Simulation summary

According to DFT (PBEsol), a neutral N interstitial (N_{i}) in ordered Ba0.5Sr0.5 (P63/mmc) (36-atom cell) has an electronic DOS in a window of about ±0.4 eV centered on the Fermi energy of 1.457 states/eV per atom.
According to HSE06 hybrid DFT, Ce2Y2O7 (Fd-3m) has a theoretical smallest direct gap of 3.50 eV.
At the r2SCAN meta-GGA level, Ni3PtAl4 (Pmmm) shows a lowest Γ-point phonon frequency excluding acoustic modes (imaginary reported as negative) of 56.00 cm-1.
At the r2SCAN+rVV10 level, P42/nmc ZrO2(001) on P4/nmm BiOI(001) shows a work of separation of 0.23 J m-2, a closest atomic contact across the interface of 3.24 angstrom and an interfacial dipole of 0.11 eV.
According to r2SCAN meta-GGA, Ca2In17 (R-3m) has an avg. Bader vol. (Ca) of 16.2 Å^3 and an avg. Bader vol. (In) of 28.3 Å^3.
At the r2SCAN meta-GGA level, a (110)-oriented orthorhombic BaCu2Se2 surface shows an E_surf of 0.55 J m-2.
According to r2SCAN+U+rVV10, Ti4TaO8 (C2/m) has an E_form of -2.97 eV atom⁻¹.
At the AM05 level, Ag2AlGaTe4 (I-4) (remark: doubtful: it includes the strain energy of another functional's geometry) shows an E_form of -0.26 eV atom⁻¹.
At the r2SCAN+SOC level, electrons in Ba5B4O10F2 (C2/c) shows a peak thermoelectric power factor per relaxation time at 300 K of 6.7 ×10¹⁰ W/(m K² s), a peak thermoelectric power factor per relaxation time at 600 K of 12 ×10¹⁰ W/(m K² s) and a peak thermoelectric power factor per relaxation time at 900 K of 13 ×10¹⁰ W/(m K² s).
At the r2SCAN meta-GGA level, SrBiO3 (R-3c) shows a magnitude of C_Q(Bi) of 33.5 MHz, a Bi NQR frequency ν_NQR (highest line) of 5.59 MHz, an electric field gradient (EFG) V_zz at oxygen nuclei of 10.8 ×10²¹ V/m², an EFG asymmetry parameter η at the O site of 0.09, a magnitude of C_Q(O) of 6.70 MHz and an O NQR frequency ν_NQR (highest line) of 2.01 MHz.
At the r2SCAN+U level, Gd2CuO4 (I4/mmm) shows an E_form of -2.95 eV atom⁻¹.
At the r2SCAN+rVV10 level, YAgTe2 (C2) shows an electric field gradient (EFG) V_zz at silver nuclei of 6.21 ×10²¹ V/m², an EFG asymmetry parameter η at the Ag site of 0.81, an electric field gradient (EFG) V_zz at yttrium nuclei of -2.04 ×10²¹ V/m² and an EFG asymmetry parameter η at the Y site of 0.43.
At the PET-OMat-S (machine-learned potential) level, the (10-10) surface of Mg3Y3CuZn2 (P-62m) (6.4 Å film) shows an E_surf of 1.06 J m-2.
At the HSE06 hybrid DFT level, NiPt (R-3m) (+2.25% biaxial strain in the (10-10) plane) shows a lowest Γ-point phonon frequency excluding acoustic modes (imaginary reported as negative) of 125.1 cm-1.
According to mTASK, Sr2BiAsO2Te3 (Cm) has a direction-averaged hole mass m_h (harmonic mean) of 0.247 m0.
At the DFT (PBEsol) level, the (010) surface of MoMn2C (Cmcm) (no spin) shows an E_surf of 2.87 J m-2.
According to r2SCAN+rVV10, Cs2Pu2HfSe6 (C2/m) has a local magnetic moment on Pu of 4.81 Bohr magnetons.
At the r2SCAN+rVV10 level, Rb2AgPbCl6 (P21/c) shows a N_4d(E_F) of Ag in states/(eV·Ag atom) of 0.30, a N_6s(E_F) of Pb in states/(eV·Pb atom) of 0.28, a N_6p(E_F) of Pb in states/(eV·Pb atom) of 0.031 and a N_3p(E_F) of Cl in states/(eV·Cl atom) of 0.16.
At the HSE06 hybrid DFT level, a (100)-oriented BaCaSb surface (P4/nmm) (4.9 Å film) shows a WF of 2.46 eV.
At the r2SCAN meta-GGA level, SrCaNi2 (Amm2) shows an electronic DOS at the Fermi energy of 0.55 per eV per atom.
According to r2SCAN with HSE06 band edges, a missing Cu atom (VCu) in CuMg2GaS4 (I-42m) (in the growth that favours it most) (remark: further charges may be stable) has a ΔH_f (E_F = E_VBM + E_g/2) of -0.06 eV.
At the HSE06+SOC level, holes in KScH2As2O8 (C2/c) (remark: The holes are so heavy that they may hop rather than move in bands, which the calculation assumes) shows a peak thermoelectric power factor per relaxation time at 300 K of 4.3 ×10¹⁰ W/(m K² s), a peak thermoelectric power factor per relaxation time at 600 K of 6.4 ×10¹⁰ W/(m K² s) and a peak thermoelectric power factor per relaxation time at 900 K of 7.4 ×10¹⁰ W/(m K² s).
According to r2SCAN meta-GGA, MgIrPdGa (Pmmm) has an unscreened plasma frequency of 5.61 eV, a Fermi velocity v_F (rms) of 7.86 ×10⁵ m/s, a λ × ρ_0 of 13.4 ×10⁻¹⁶ Ω m², a plasma frequency along the direction where it is lowest of 4.66 eV, a largest principal value of ω_p of 6.15 eV and a resistivity scaling figure of merit ρλ for the best axis of 11.2 ×10⁻¹⁶ Ω m².
At the r2SCAN meta-GGA level, V3Zn3N (Fd-3m) shows an avg. Bader vol. (V) of 10.7 Å^3, an avg. Bader vol. (Zn) of 13.7 Å^3 and an avg. Bader vol. (N) of 10.2 Å^3.
At the MACE-MPA-0 (machine-learned potential) level, SrPtO3 (Imma) (+2% biaxial strain in the (100) plane, other dimensions held) (remark: without LO-TO splitting) shows an ω_max(Γ) of 474 cm-1.
According to r2SCAN meta-GGA, TlVO2(SO4)·3H2O (P21) has an elastic stiffness C44 of 12.8 GPa, an elastic stiffness C55 of 16.5 GPa, an elastic stiffness C66 of 15.4 GPa, an elastic stiffness C15 of -4.8 GPa, an elastic stiffness C25 of -3.1 GPa and an elastic stiffness C35 of 3.6 GPa.
According to r2SCAN+rVV10, LaTeCl (P4/nmm) (at 300 K) has an a-axis lattice thermal conductivity of a single 100 nm grain of 3.7 W/m-K, an intragranular κ_lat along the b axis (grain size 100 nm) of 3.7 W/m-K and a c-axis κ_ph within one 100 nm crystallite of 2.5 W/m-K.
According to r2SCAN+rVV10 shifted to the HSE06 gap, CdGaSbTe (R3m) has a refractive index perpendicular to the c axis at 589 nm of 3.84 and a refractive index along the c axis at 589 nm of 3.91.
At the HSE06 hybrid DFT level, AgVWO6 (P-31c) shows an ion-clamped dielectric constant of 6.89, a RI of 2.62, a birefringence of 0.437, a R (below E_g) of 0.201 and an electronic polarizability of 17.2 Å³ per formula unit.
At the DFT-LDA level, Zr4AgC2Bi (P-6m2) shows an E_form of -0.65 eV atom⁻¹.
At the r2SCAN meta-GGA level, Sr3Ag2Ga9 (Immm) shows a product of resistivity and electron mean free path along the least favourable axis of 43.5 ×10⁻¹⁶ Ω m².
At the r2SCAN meta-GGA level, Y5TaN6 (C2/m) shows an elastic stiffness C44 of 145 GPa, an elastic stiffness C55 of 147 GPa, an elastic stiffness C66 of 140 GPa, an elastic stiffness C15 of -8.2 GPa, an elastic stiffness C25 of 7.5 GPa and an elastic stiffness C35 of -0.3 GPa.